formula	symmetry	functional	result
VCrP	#46	DFT-r2SCAN	mean V Bader volume 9.6 Å³; mean Cr Bader volume 10.2 Å³; mean P Bader volume 15.9 Å³
Ac3PtO6	#10	DFT-r2SCAN	CBM effective mass 6.40 m₀
tetragonal Ti5Te4(110)/L12 VRh3(110) junction	-	r2SCAN+rVV10	W_sep 2.38 J/m²; smallest cross-interface atomic separation 2.29 angstrom; interfacial contact potential -0.523 eV
SrAg6Zn2	P4/mmm	DFT-r2SCAN	interband imaginary permittivity ε″ at 0.5 eV 154; interband imaginary permittivity ε″ at 0.75 eV 61; interband imaginary permittivity ε″ at 1 eV 40; interband imaginary permittivity ε″ at 1.25 eV 21; interband imaginary permittivity ε″ at 1.5 eV 15; interband imaginary permittivity ε″ at 2 eV 7.3
SnGe2Si13	#111	MACE-MPA-0 (machine-learned potential)	bulk modulus 80 GPa
Sc3InO6	#146	TM	photon energy at which the absorption coefficient reaches 10 μm⁻¹ 4.581 eV; reflectance at 589 nm 14.52 %; index of refraction at 589 nm 2.231; k at 589 nm 0.000; index of refraction at 193 nm 2.291; k at 193 nm 1.383
Ti3ZnO	#194	DFT-r2SCAN	ΔEf -1.22 eV atom⁻¹
Zr2CoSi2	#12	PBEsol+DMFT at 600 K with a fixed double counting, paramagnetic	energy gap from paramagnetic DMFT 0.0 eV; ratio of the DMFT effective mass to the band mass 1.22; Sommerfeld parameter γ per f.u. in dynamical mean-field theory (DMFT) 9.8 mJ/(mol K²); maximum DMFT instantaneous local moment √⟨m_z²⟩ 1.40 μ_B; maximum persistent local magnetic moment along one axis in the paramagnetic state (DMFT) 0.24 μ_B